compound, space group, case, method, remark, highest phonon wavenumber at q = 0 (without LO–TO splitting) [cm-1]
orthorhombic In₆PSb₅, C222, external pressure of 0.5 GPa, DFT (r2SCAN), without LO-TO splitting, 290